{"compound": "Pt2NiGe4 (11-20)", "space_group": "R-3m", "system": "film 3.9 angstroms in thickness", "method": "PBEsol", "electronic density of states near the Fermi level (within about 0.2 eV) [states/eV per atom]": 0.618}
{"compound": "AgAuSe2", "space_group": "C2/m", "system": "constrained to the AgAuS2 lattice", "method": "vdW-DF3-opt1", "electronic density of states near the Fermi level (within about 0.2 eV) [states/eV per atom]": 0.231, "average electron speed at the Fermi level [10⁵ m/s]": 4.943}
{"compound": "MgLa2CoAg", "space_group": "P4/mmm", "method": "AM05", "electronic density of states near the Fermi level (within about 0.2 eV) [states/eV per atom]": 0.652}
{"compound": "VRh", "space_group": "P4/mmm", "system": "[100] axis strained by +2%, remaining dimensions unchanged", "method": "PBEsol", "electronic density of states near the Fermi level (within about 0.2 eV) [states/eV per atom]": 1.114, "average electron speed at the Fermi level [10⁵ m/s]": 4.274, "strain energy per atom [meV/atom]": 6.916, "longitudinal stress in uniaxial tension (+) or compression (−) [GPa]": 8.263}
{"compound": "TaMoSe4", "space_group": "Pmma", "system": "isolated sheet, 2 ML", "method": "OFR2", "electronic density of states near the Fermi level (within about 0.2 eV) [states/eV per atom]": 0.574}
{"compound": "CrPt3", "space_group": "Pmmn", "observed": "CrPt3 (Pm-3m): ordered moment 2.22 μB (for Cr, 300 K, ordered alloy)", "method": "TM", "remark": "not the ground state", "electronic density of states near the Fermi level (within about 0.2 eV) [states/eV per atom]": 1.282, "spin polarisation near the Fermi level [%]": 65.29, "largest local magnetic moment (spin contribution) [μB]": 2.366}
{"compound": "AuB", "space_group": "P4/nmm", "system": "constrained to the IrB lattice", "method": "AM05", "electronic density of states near the Fermi level (within about 0.2 eV) [states/eV per atom]": 0.317}
{"compound": "Zr2AlC", "space_group": "R3m", "system": "constrained to the Ti2AlC lattice", "method": "WC", "electronic density of states near the Fermi level (within about 0.2 eV) [states/eV per atom]": 0.681, "average electron speed at the Fermi level [10⁵ m/s]": 3.139}
{"compound": "MoSi4C5", "space_group": "R3m", "system": "-0.5% (0001) biaxial strain", "method": "PBEsol", "electronic density of states near the Fermi level (within about 0.2 eV) [states/eV per atom]": 0.141, "strain energy per atom [meV/atom]": 1.000, "mean in-plane normal stress in the tension-positive convention [GPa]": -2.846}
{"compound": "ordered In0.5Al1.5NAs", "space_group": "P3m1", "system": "+1.2% shear deformation between [1-100] and [11-20]", "method": "PBEsol", "electronic density of states near the Fermi level (within about 0.2 eV) [states/eV per atom]": 0.087, "strain energy per atom [meV/atom]": 0.313, "σ_shear [GPa]": 0.443}
{"compound": "CuSnS3", "space_group": "R-3", "system": "[0001] axis strained uniaxially by -2.25%", "method": "r²SCAN+D3(BJ)", "electronic density of states near the Fermi level (within about 0.2 eV) [states/eV per atom]": 0.707}
{"compound": "MgCaAuAg", "space_group": "F-43m", "method": "WC", "electronic density of states near the Fermi level (within about 0.2 eV) [states/eV per atom]": 0.463, "average electron speed at the Fermi level [10⁵ m/s]": 8.166}
{"compound": "Y3Sb2Te", "space_group": "P-3m1", "method": "r2SCAN", "electronic density of states near the Fermi level (within about 0.2 eV) [states/eV per atom]": 0.294, "Hill-averaged shear modulus G_H [GPa]": 39.03, "VRH Young's modulus [GPa]": 97.04, "single-crystal elastic constant C11 [GPa]": 112.9, "single-crystal elastic constant C12 [GPa]": 32.58, "single-crystal elastic constant C13 [GPa]": 44.70}
{"compound": "ZrTa2W", "space_group": "P4/mmm", "method": "MS-PBEl", "electronic density of states near the Fermi level (within about 0.2 eV) [states/eV per atom]": 1.267, "average electron speed at the Fermi level [10⁵ m/s]": 4.128}
{"compound": "MgPt2Al", "space_group": "P4/mmm", "system": "(110) surface, 10.2 Å film", "method": "HSE06", "electronic density of states near the Fermi level (within about 0.2 eV) [states/eV per atom]": 0.317}
{"compound": "CoCuAl2", "space_group": "P4/mmm", "system": "constrained to the RuCuAl2 lattice", "method": "optB86b-vdW+SOC", "electronic density of states near the Fermi level (within about 0.2 eV) [states/eV per atom]": 0.382, "largest local magnetic moment (spin contribution) [μB]": 0.634, "largest magnitude of the atomic orbital moment μ_L [μB]": 0.029}
{"compound": "AuPd2AgSn2", "space_group": "P3m1", "system": "constrained to the AuPd2NiSn2 lattice", "method": "rMS-RPBEl", "electronic density of states near the Fermi level (within about 0.2 eV) [states/eV per atom]": 0.276}
{"compound": "Cu2CrSiSe4", "space_group": "I-42m", "method": "MS-B86bl", "electronic density of states near the Fermi level (within about 0.2 eV) [states/eV per atom]": 0.141, "spin polarisation near the Fermi level [%]": 99.99, "largest local magnetic moment (spin contribution) [μB]": 3.778}
{"compound": "AlB3P2As2", "space_group": "P3m1", "method": "LDA", "electronic density of states near the Fermi level (within about 0.2 eV) [states/eV per atom]": 0.181}
{"compound": "TiRuAl2", "space_group": "Fm-3m", "method": "WC", "electronic density of states near the Fermi level (within about 0.2 eV) [states/eV per atom]": 1.091, "average electron speed at the Fermi level [10⁵ m/s]": 2.418, "spin polarisation near the Fermi level [%]": 58.35, "largest local magnetic moment (spin contribution) [μB]": 0.389}
{"compound": "ZrFe4Au", "space_group": "F-43m", "system": "-1.5% (001) biaxial strain", "method": "r2SCAN", "electronic density of states near the Fermi level (within about 0.2 eV) [states/eV per atom]": 0.431, "spin polarisation near the Fermi level [%]": -19.33, "largest local magnetic moment (spin contribution) [μB]": 2.628, "strain energy per atom [meV/atom]": 5.096, "mean in-plane normal stress in the tension-positive convention [GPa]": -4.001}
{"compound": "VCrPt4", "space_group": "Pmmm", "method": "HSE06", "electronic density of states near the Fermi level (within about 0.2 eV) [states/eV per atom]": 0.550, "spin polarisation near the Fermi level [%]": 21.19}
{"compound": "Ni3Te2", "space_group": "Cmcm", "method": "r2SCAN", "electronic density of states near the Fermi level (within about 0.2 eV) [states/eV per atom]": 0.671}
{"compound": "IrNiCuAl", "system": "(110) slab, thickness ≈ 8 Å, Ga substituted for the outermost Al", "method": "PBEsol", "electronic density of states near the Fermi level (within about 0.2 eV) [states/eV per atom]": 0.738}
{"compound": "LiAuSb2", "space_group": "C2/m", "method": "optB88-vdW", "electronic density of states near the Fermi level (within about 0.2 eV) [states/eV per atom]": 0.417, "average electron speed at the Fermi level [10⁵ m/s]": 7.033}
{"compound": "TiMoCN", "space_group": "P4mm", "system": "on the lattice of TiNbCN", "method": "revTPSS", "electronic density of states near the Fermi level (within about 0.2 eV) [states/eV per atom]": 0.589}
{"compound": "OsPd8", "space_group": "I4/mmm", "method": "HSE06", "electronic density of states near the Fermi level (within about 0.2 eV) [states/eV per atom]": 0.571, "spin polarisation near the Fermi level [%]": -56.02, "largest local magnetic moment (spin contribution) [μB]": 2.616}
{"compound": "NiNb", "space_group": "P21/m", "method": "vdW-DF-cx", "electronic density of states near the Fermi level (within about 0.2 eV) [states/eV per atom]": 1.093, "average electron speed at the Fermi level [10⁵ m/s]": 2.975}
{"compound": "Au3In", "space_group": "I4/mmm", "method": "r2SCAN", "electronic density of states near the Fermi level (within about 0.2 eV) [states/eV per atom]": 0.295, "average electron speed at the Fermi level [10⁵ m/s]": 12.13, "direction-averaged Drude plasma frequency [eV]": 8.261, "free-carrier plasma energy in the ab plane [eV]": 8.524, "unscreened plasma frequency along c [eV]": 7.707, "mean ρ_0 × λ over crystal directions [10⁻¹⁶ Ω m²]": 9.623}
{"compound": "MoCr2Ge", "space_group": "Ama2", "method": "rMS-RPBEl", "electronic density of states near the Fermi level (within about 0.2 eV) [states/eV per atom]": 0.678}
{"compound": "YFeB", "space_group": "P4/nmm", "system": "(100) surface, 8.8 Å film", "method": "PBEsol", "electronic density of states near the Fermi level (within about 0.2 eV) [states/eV per atom]": 0.901, "largest local magnetic moment (spin contribution) [μB]": 0.000}
{"compound": "VPb2", "space_group": "P6222", "method": "AM05", "remark": "not the ground state", "electronic density of states near the Fermi level (within about 0.2 eV) [states/eV per atom]": 1.458, "spin polarisation near the Fermi level [%]": 37.70, "largest local magnetic moment (spin contribution) [μB]": 2.470}